## perovskite InCrO₃
r2SCAN+U results
highest mode slope: 4.0 cm-1/GPa
highest mode Gruneisen parameter: 1.22
least Gruneisen parameter of modes from 50 cm-1: -0.6
bulk modulus: 210 GPa

## α-titanium
DFT-r2SCAN results
highest mode slope: 5.7 cm-1/GPa
highest mode Gruneisen parameter: 4.00
least Gruneisen parameter of modes from 50 cm-1: -0.1
bulk modulus: 117 GPa
observed: bulk modulus = 108.4 GPa (α (hcp), 293 K)

## rhombohedral Zr₃Rh₄ (R3̄)
DFT-r2SCAN results
highest mode slope: 2.7 cm-1/GPa
highest mode Gruneisen parameter: 2.15
least Gruneisen parameter of modes from 50 cm-1: 0.7
bulk modulus: 180 GPa

## tetragonal copper magnesium tin selenide (P4̄2m)
DFT-r2SCAN results
highest mode slope: 8.5 cm-1/GPa
highest mode Gruneisen parameter: 1.65
least Gruneisen parameter of modes from 50 cm-1: -2.4
bulk modulus: 60 GPa